Calculated properties

| Crystal | Symmetry | Theory | Result |
|---|---|---|---|
| As₂NaSn₂ | R3̄m, rhombohedral | r²SCAN | cell volume (hexagonal axes) 388.4 Å³; number of formula units Z 3 |
| Fe₂RuSc₃Si₃ | Amm2, orthorhombic | GGA-PBEsol | cell volume V (Z = 2) 259.9 Å³; volume per atom 14.44 Å³ |